Within r2SCAN+rVV10 with HSE06 band edges, P-6m2 MoP(10-10) on a P63mc AlN(10-10) substrate (remark: this method failed a lab check: a barrier's change between two metals on one substrate) is found to have an electron injection barrier of 1.94 eV and a hole injection barrier of 3.71 eV.

Within r2SCAN+SOC, SrCuScSe3 (space group P21/m) (remark: The undoped crystal's own electrons and holes change the coefficient by 10 μV/K or more up to 10¹⁸ per cm³ at 600 K and up to 10¹⁹ at 900 K, and the second set's often at heavier doping and lower temperature too. Those values, of which some even have their sign reversed, hang on the gap, and on giving electrons and holes the same relaxation time. r2SCAN usually makes a gap too narrow. HSE06 gives these bands a gap of 1.27 eV) is found to have an equilibrium electron-hole pair density of the undoped crystal at room temperature of 2.6e+14 per cm³, an equilibrium electron-hole pair density of the undoped crystal at 600 K of 3e+17 per cm³ and an equilibrium electron-hole pair density of the undoped crystal at 900 K of 3.9e+18 per cm³.

Within r2SCAN, monoclinic Sr4YPt4 (space group #12) is found to have a ΔHf of -0.88 eV atom⁻¹.

glassy Al0.56Si0.34Y0.1O1.67 was studied in r2SCAN+rVV10 (remark: a learned potential made the glass; this method failed its lab check; its conductivities tend to be low), where its thermal conductivity at room temperature from Allen-Feldman theory equals 1.05 W/(m·K) and its thermal diffusivity coefficient at room temperature equals 0.482 mm²/s.

Within r2SCAN, cubic CuSc5Se8 (space group #216) (300 K) is found to have a phonon frequency below which 50% of the heat is carried of 34 cm-1 and a phonon frequency below which 90% of the heat is carried of 93 cm-1.

rhombohedral lithium niobate (space group #161) (+2.4% strain along the [0001] axis, no transverse cell relaxation) was studied in r2SCAN, where its E_strained − E_unstrained equals 4.436 meV atom⁻¹ and its tension-positive uniaxial stress equals 5.495 GPa.

Within r2SCAN+U+rVV10, KBaFe2Br8 (space group P1) is found to have a me* (DOS) of 6.3 m_e, an effective DOS Nc (T = 300 K) of 3.9e+20 per cm³, an energy offset of the next same-spin conduction band of 0.02 eV, an absolute energy difference between the majority- and minority-spin conduction band edges of 1.72 eV, a valence-band hole effective mass of 33 m_e and a density of states effective mass of holes of 7.5 m_e.

corundum vanadium(III) oxide (-3% biaxial (10-10) strain at constant perpendicular cell length) was studied in r2SCAN (remark: doubtful), where its frequency of the lowest Γ-point optical mode (negative values denote imaginary frequencies) equals 218.0 cm-1.

Within r2SCAN, monoclinic Mn2Pd8Sb (space group #12) is found to have a PDOS(EF) of manganese 3d orbitals per eV per atom of Mn of 0.15, a PDOS(EF) of palladium 4d orbitals per eV per atom of Pd of 0.26, a PDOS(EF) of antimony 5s orbitals per eV per atom of Sb of 0.11 and a PDOS(EF) of antimony 5p orbitals per eV per atom of Sb of 0.39.

tetragonal W5NiIr4 (space group #123) was studied in r2SCAN, where its G equals 186 GPa, its Young's modulus (Y) equals 471 GPa, its ν equals 0.27, its volumetric mass density equals 19.9 g cm⁻³, its bulk modulus B equals 342 GPa and its universal anisotropy index A^U equals 0.82.

Within r2SCAN, tetragonal MnFeAl (space group #129) is found to have a G of 58 GPa and a Young's modulus (Y) of 147 GPa.

rhombohedral magnesium orthotellurate (Mg3TeO6) (space group #148) was studied in r2SCAN, where its wavenumber of the most intense infrared band equals 429 cm-1, its maximum IR mode intensity equals 1361 km/mol, its IR intensity summed over all modes equals 6020 km/mol and its highest longitudinal-optic (LO) polar mode frequency equals 802 cm-1.

Within r2SCAN, orthorhombic BaCaNi3Ge2 (space group #51) is found to have a volume-specific absorption cross-section σ_abs/V of a small sphere in H₂O (400–700 nm) of 26 μm²/μm³ and a volume-specific absorption cross-section σ_abs/V of a small sphere in H₂O (700–1350 nm) of 5.9 μm²/μm³.

Within HSE06, a 2D sheet of monoclinic Sn2InSbTe5 (space group #4) (2L) is found to have a calculated direct band gap of 1.205 eV.

Within PBE0, S on O's site next to Sc on Hf's site in monoclinic HfO2 (space group P21/c) (remark: S_O–Sc_Hf(+5) may not be converged; a level of S_O–Sc_Hf may be missing) is found to have a transition level ε(5+/3+) measured from the VBM of 1.69 eV.

orthorhombic Y2Pd3Al5 (space group #36) was studied in r2SCAN, where its dNN(Pd–Al) equals 2.53 Å, its dNN(Y–Pd) equals 2.82 Å and its dNN(Y–Al) equals 3.03 Å.

Within r2SCAN+rVV10, a film of I4/mmm MoSi2(001) on Ia-3 La2O3(110) is found to have a shortest interatomic distance across the interface of 1.64 Å and an interfacial dipole shift of 2.56 eV.

CsMg2Cd2As3 (space group P4mm) was studied in PBEsol, where its frequency of the lowest Γ-point optical mode (negative values denote imaginary frequencies) equals 40.29 cm-1.

trigonal BaMgLi2V2O8 (space group #147) was studied in r2SCAN+D3(BJ)-ATM, where its volume per atom equals 12.0 A^3/atom.

Within r2SCAN, orthorhombic Ca3MoN4 (space group #31) is found to have an E_above_hull of 0.0 meV atom⁻¹, a cohesive energy of 5.09 eV atom⁻¹ and a volumetric mass density of 3.46 g cm⁻³.

tetragonal Cs2AgSnCl6 (space group #139) was studied in r2SCAN+rVV10, where its CIE L* equals 46, its CIELAB a* (+ red, − green) equals -3, its colour coordinate b* equals 12 and its chroma C* equals 12.

orthorhombic MnAl2AsO8 (space group #65) (600 K) was studied in r2SCAN+U, where its phonon thermal conductivity in the a direction inside one 100 nm grain equals 8.5 W/(m·K), its intragrain lattice thermal conductivity along b for a grain size of 100 nm equals 6.4 W/(m·K) and its intragrain lattice thermal conductivity along c for a grain size of 100 nm equals 14 W/(m·K).

Within r2SCAN, tetragonal Sr2CaPd4Zn3 (space group #115) is found to have an EFG Vzz (Sr) of 1.26 ×10²¹ V/m², an EFG asymmetry parameter η at the Sr site of 0.90, an absolute value of eQV_zz/h at the strontium nucleus of 9.32 MHz, a highest-frequency Sr NQR line of 1.45 MHz, an EFG Vzz (Ca) of 2.27 ×10²¹ V/m² and an EFG asymmetry parameter η at the Ca site of 0.00.

Within HSE06, triclinic AuI7 (space group #2) is found to have a calculated min. direct gap of 1.09 eV, a calculated band gap in the presence of spin-orbit coupling of 0.84 eV and a calculated minimum direct band gap with spin-orbit coupling of 1.00 eV.

trigonal ordered Sn0.5625Si0.4375 (space group #156) (biaxial ε∥ = +0.75%, (0001) plane) was studied in PBEsol, where its near-Fermi-level density of states (DOS, window half-width ≈ 0.4 eV) equals 0.177 states/eV per atom, its E_strained − E_unstrained equals 1.128 meV atom⁻¹ and its ⟨σ∥⟩ (tension positive) equals 0.808 GPa.

Within r2SCAN+rVV10 with HSE06 band edges, P63/mmc C(0001) on an I41/a CaMoO4(001) substrate (remark: this method failed a lab check: a barrier's change between two metals on one substrate) is found to have an electron injection barrier of 0.93 eV and a hole injection barrier of 3.89 eV.

Holes in the valence band of rhombohedral TlBS2 (space group #166) was studied in r2SCAN+SOC, where its Seebeck coefficient S at T = 900 K and doping concentration 1e+18 cm⁻³ equals 797 uV/K, its Seebeck coefficient S at T = 900 K and doping concentration 1e+19 cm⁻³ equals 598 uV/K, its Seebeck coefficient S at T = 900 K and doping concentration 1e+20 cm⁻³ equals 400 uV/K and its Seebeck coefficient S at T = 900 K and doping concentration 1e+21 cm⁻³ equals 201 uV/K.

Within HSE06+SOC, CB electrons in tetragonal Cd2SnSiP4 (space group #82) is found to have a peak τ-scaled power factor σS²/τ at room temperature under the constraint abs(S) ≥ 100 μV K⁻¹ of 2.0 ×10¹⁰ W/(m K² s) and a peak τ-scaled power factor σS²/τ at 600 K under the constraint abs(S) ≥ 100 μV K⁻¹ of 37 ×10¹⁰ W/(m K² s).

monoclinic LiClO4·H2O (space group #15) was studied in HSE06, where its calculated bandgap energy equals 8.02 eV.

Within r2SCAN, monoclinic RhSbAs (space group #14) is found to have a ratio of bulk to shear moduli (K/G) of 1.61, a longitudinal sound velocity of 5.33 km/s, a shear wave velocity of 3.11 km/s, an average sound velocity of 3.44 km/s, a ΘD of 380 K and a minimal lattice thermal conductivity (k_min) of 0.88 W/(m·K).

HgIn4SnS8 (space group R3m) was studied in r2SCAN, where its Drude plasma energy ħΩ_p equals 1.80 eV, its square root of the mean-square Fermi velocity equals 3.22 ×10⁵ m/s, its ρλ equals 64.0 ×10⁻¹⁶ Ω m², its plasma frequency along the direction where it is lowest equals 1.72 eV, its maximum plasma frequency equals 1.94 eV and its resistivity × MFP along the best axis equals 58.5 ×10⁻¹⁶ Ω m².

Within r2SCAN, the (0001) surface of NaPd3Hg5 (space group P6/mmm) is found to have a workfunction of 3.79 eV.